{"formula": "TlMgUBr6", "sg": "P-31c", "xc": "r²SCAN+U", "conventional cell volume (18 atoms) [Å³]": 656.1, "volume per atom [Å³]": 36.45}
{"formula": "ZnMg3SeS3", "sg": "Pmm2", "xc": "GGA-PBEsol", "conventional cell volume [Å³]": 180.3, "number of formula units Z": 1, "volume per atom [Å³]": 22.54}
{"formula": "BaSrAl2", "sg": "Cmcm", "xc": "r²SCAN", "conventional cell volume (16 atoms) [Å³]": 639.7}
{"formula": "HfTeS", "sg": "P3m1", "xc": "DFT-LDA", "conventional cell volume (Z = 1) [Å³]": 72.90}
{"formula": "HgAg6Cl8", "sg": "Fm-3m", "xc": "GGA-PBEsol", "conventional cell volume [Å³]": 1293, "number of atoms in the cell": 60, "volume per atom [Å³]": 21.55}
{"formula": "Pt2Al3", "sg": "P-3m1", "xc": "GGA-PBEsol", "conventional cell volume [Å³]": 79.37, "number of formula units Z": 1}
{"formula": "Zr3NiAs2", "sg": "Pnma", "xc": "r²SCAN", "conventional cell volume (Z = 4) [Å³]": 431.3}
{"formula": "K3OCl", "sg": "P4/mbm", "xc": "HSE", "conventional cell volume (Z = 2) [Å³]": 272.5}
{"formula": "HfPdGa", "sg": "P-6m2", "xc": "PET-OMat-S (machine-learned potential)", "conventional cell volume (Z = 1) [Å³]": 51.63}
{"formula": "Sc3PdNi2", "sg": "P4/mmm", "xc": "vdW-DF", "conventional cell volume [Å³]": 101.6, "number of atoms in the cell": 6}
{"formula": "Ba4Cd2BiAs3", "sg": "Cm", "xc": "r²SCAN+SOC", "conventional cell volume [Å³]": 693.3, "number of formula units Z": 2, "volume per atom [Å³]": 34.67}
{"formula": "InN (indium mononitride)", "sg": "F-43m", "xc": "GFN1-xTB (tight binding)", "conventional cell volume [Å³]": 139.3, "number of formula units Z": 4}